Simulation summary

[DFT (PBEsol)] half-Heusler ZrRuTe: computed band gap = 1.04 eV
[DFT (r2SCAN)] YbTaRu2 [P4/mmm, No. 123]: interband ε2 (0.5 eV) = 37, interband ε2 (0.75 eV) = 36, interband ε2 (1 eV) = 29, interband ε2 (1.25 eV) = 27, interband ε2 (1.5 eV) = 24, interband ε2 (2 eV) = 27
[r2SCAN+rVV10] Na2ZnSi5 [I-42d, No. 122]: density = 2.79 g/cm³, energy above competing phases = 4 meV/atom, cohesive energy = 3.54 eV/atom
[DFT (r2SCAN)] PdB2O4 [I-42d, No. 122]: mean electron mass = 1.30 electron masses
[r2SCAN+rVV10] SrCaBi6 [P4/mmm, No. 123]: computed band gap with spin-orbit coupling = 0.00 eV
[r2SCAN+U] Y2VO5 [C2/c, No. 15]: effective density of valence states at 300 K = 3.8e+20 per cm³, distance to the next valence band of its spin = 0.00 eV, distance to the valence top of the other spin = 2.52 eV
[HSE06+D3(BJ)] ScAsS4 [P-1, No. 2]: highest zone-centre vibration of the computed cell = 475.7 cm⁻¹
[DFT (r2SCAN)] Cu4Sn11Te13 [P-3m1, No. 164]: volume = 29.4 Å³ per atom
[r2SCAN+U] NiPt2F8 [C2/m]: elastic constant (C11) = 132 GPa, elastic constant (C12) = 35.8 GPa, elastic constant (C13) = 25.3 GPa, elastic constant (C22) = 168 GPa, elastic constant (C23) = 36.8 GPa, elastic constant (C33) = 124 GPa
[hybrid DFT (HSE06)] Sn3Si2Ge4C3 [Cm, No. 8]: volume = 18.7 Å³ per atom
[r2SCAN+D4] TaSe5 [Cmcm]: volume = 25.1 Å³ per atom
[hybrid DFT (HSE06)] BSO4F [P3, No. 143]: computed least direct gap = 9.29 eV
[HSE06+SOC] BeSe [P42/mnm, No. 136], holes: Seebeck coefficient at 900 K (doping 1e+18 per cm³) = 662 μV/K, Seebeck coefficient at 900 K (doping 1e+19 per cm³) = 464 μV/K, Seebeck coefficient at 900 K (doping 1e+20 per cm³) = 273 μV/K, Seebeck coefficient at 900 K (doping 1e+21 per cm³) = 118 μV/K
[r2SCAN shifted to the HSE06 gap] Ba4Ta2O9 [C2/c, No. 15]: refractive index at 589 nm (nearly perpendicular to the ab plane) = 1.99, refractive index at 589 nm (at 7° from a) = 2.02, refractive index at 589 nm (along b) = 2.03
[DFT (PBEsol)] IrNiCuAl3 [P4mm, No. 99]: lowest optical phonon at the zone centre (negative if imaginary) = 108.2 cm⁻¹, resistivity from phonons at 300 K (in the basal plane) = 8.957 μΩ cm, resistivity from phonons at 300 K (along c) = 16.80 μΩ cm, electron-phonon coupling constant λ = 0.190, electrons' mean free path at 300 K = 20.27 nm
[r2SCAN+rVV10 with HSE06 band edges] MoSeS [P-6m2, No. 187], Se vacancy defect, under the most favorable growth conditions for the defect: formation energy with Fermi level at valence band top (charge 0) = 1.59 eV, formation energy with Fermi level at valence band top (charge -1) = 2.83 eV, formation energy with Fermi level at valence band top (charge -2) = 4.14 eV